Crystal	Symmetry	Case	Functional	Remark	Result
trigonal Sc2In4O9	No. 165	T = 300 K	r²SCAN	-	κ_lat 10 W/m-K; isotopically pure lattice thermal conductivity 10 W/m-K; lattice thermal conductivity at a grain size of 100 nm 5.1 W/m-K; thermal diffusivity of the lattice 3.9 mm²/s; CV/V 2.64 MJ/(m³ K); anharmonic phonon linewidth as a percentage of phonon frequency (weighted by heat capacity) 1.8
tetragonal FeCoGa2	No. 123	-	r²SCAN	-	average Bader volume per Fe atom 12.2 Å³; average Bader volume per Co atom 12.0 Å³; average Bader volume per Ga atom 12.3 Å³
In5P3Sb2	C2	(100) surface, 4.8 Å film	HISS+SOC	doubtful	work function Φ 4.2 eV
RbKGa2H8	R-3	-	r2SCAN shifted to the HSE06 gap	-	ordinary refractive index at 589 nm 1.64; refractive index n in the crystallographic c direction at λ = 589 nm 1.63